First-principles data

We ran PBE+D3(BJ) on HfSTe (P3m1, no. 156) and found that its volume of the conventional unit cell is 226.5 Å³ and its number of atoms in the cell is 9.